crystal; symmetry; method; result
Y6ZnS4; Cmcm; DFT-r2SCAN; "volume of the conventional unit cell (Z = 4) 1012 Å³; volume per atom 22.99 Å³"
rhombohedral Nb2Ta5; R-3m, No. 166; DFT-r2SCAN; "cell volume V (hexagonal axes, 21 atoms) 379.3 Å³; volume per atom 18.06 Å³"
orthorhombic CsAu2Sn; Cmcm, No. 63; DFT-r2SCAN; unit cell volume (Z = 4) 572.3 Å³
SnPbZn2SeTe3; Pm; r2SCAN50+SOC; "volume of the unit cell 248.7 Å³; number of atoms in the cell 8"
tetragonal Nb4VRu5; P4/mmm, No. 123; DFT-r2SCAN; cell volume V (Z = 1) 153.5 Å³
rhombohedral KBiTe2; R-3m, No. 166; DFT-r2SCAN; "conventional cell volume (hexagonal axes, 12 atoms) 446.8 Å³; volume per atom 37.24 Å³"
Na2WO4; R-3; DFT-r2SCAN; "volume of the conventional unit cell (hexagonal axes) 2292 Å³; number of formula units Z 18"
ZrWO4; I41/amd; r2SCAN+rVV10; "cell volume V 248.1 Å³; number of atoms in the cell 24; volume per atom 10.34 Å³"
triclinic C8H20Ga2O2; P-1, No. 2; r2SCAN+rVV10; "volume of the conventional unit cell (Z = 2) 591.4 Å³; volume per atom 9.240 Å³"
monoclinic Ca6SeS5; C2/m, No. 12; DFT-HSE06; "cell volume 567.2 Å³; number of formula units Z 2"
cubic CaSn3Te4; Pm-3m, No. 221; r2SCAN+rVV10; "unit cell volume 255.7 Å³; number of atoms in the cell 8"
orthorhombic AgZn; Pnma, No. 62; DFT-r2SCAN; "cell volume V 124.6 Å³; number of atoms in the cell 8"
monoclinic C7H3F2As; P2_1/m, No. 11; vdW-DF2; unit cell volume (Z = 2) 346.2 Å³
O3-NaRhO2; -; DFT-r2SCAN; "volume of the unit cell (hexagonal axes, Z = 3) 128.9 Å³; volume per atom 10.74 Å³"
tetragonal sulphuryl fluoride; P4_12_12, No. 92; r2SCAN+rVV10; "volume of the unit cell 283.0 Å³; number of formula units Z 4; volume per atom 14.15 Å³"
monoclinic Ga4Al3InP8; Pm, No. 6; GFN1-xTB (tight binding); "cell volume V 358.6 Å³; number of formula units Z 1"
hexagonal HfMoN2; P-6m2, No. 187; MACE-MPA-0 (machine-learned potential); "unit cell volume 44.14 Å³; number of formula units Z 1"
orthorhombic CsTlF2; Amm2, No. 38; DFT-HSE06; unit cell volume (Z = 2) 215.0 Å³
cubic BaPtGe; P2_13, No. 198; PET-MAD-S 1.6 (machine-learned potential); "cell volume 315.6 Å³; number of formula units Z 4"
cubic ZrPtSi; F-43m, No. 216; DFT-PBEsol; conventional cell volume (Z = 4) 223.3 Å³
CsTlP2S6; Imm2; DFT-PBEsol; unit cell volume (20 atoms) 536.5 Å³
triclinic Ni6Au2Sn4BiSb; P1, No. 1; DFT-PBEsol; unit-cell volume (14 atoms) 242.1 Å³
K5H4F; R-3m; AM05; conventional cell volume (hexagonal axes, Z = 3) 659.7 Å³
tetragonal BaWS4; I4_1/a, No. 88; DFT-PBEsol; "unit cell volume 659.1 Å³; number of formula units Z 4"